Crystal	Symmetry	Method	Remark	Highest magnetic moment on any atom [Bohr magnetons]	Spontaneous magnetization [T]	Unsigned degree of spin polarisation at E<sub>F</sub> [%]	Lowest energy among non-FM spin configurations, referenced to FM [meV per magnetic atom]
ordered Zr<sub>3</sub>Ge<sub>0.5</sub>Si<sub>0.5</sub>	P-4	DFT-r2SCAN	the magnetic order is undecided	0.08	0.03	6	0.0